DFT results

Compound	Symmetry	Case	Functional	Remark	Surface energy [J/m2]	measured
MoCo2B4 (001)	No. 71	t_film = 6.2 Å	DFT (r2SCAN)	-	2.59	-
Bi2Sb2Se3Te3 (010)	No. 8	t_film = 6.3 Å	DFT (PBEsol)	doubtful: it includes the strain energy of another functional's geometry	0.56	-
LuMoRu2 (331)	No. 225	-	r²SCAN+rVV10	-	2.14	-
SiC	R-3m	(11-20) surface, 7.7 Å film	rev-vdW-DF2	doubtful: it includes the strain energy of another functional's geometry	2.75	SiC (hexagonal, P63mc): mean surface energy 3 J/m²
manganese (001)	No. 225	t_film = 7.0 Å	DFT (LDA)	doubtful: it includes the strain energy of another functional's geometry	3.93	-
Rh2O3(II)-type indium(III) oxide (010)	-	t_film = 5.5 Å	BLYP	doubtful: it includes the strain energy of another functional's geometry	1.07	-
CaCuP (11-20)	No. 194	t_film = 4.0 Å	DFT (PBEsol)	-	1.19	-
Li2CdZnP2	R3m	(11-20) surface, 4.2 Å film	DFT (PBEsol)	doubtful: it includes the strain energy of another functional's geometry	0.57	-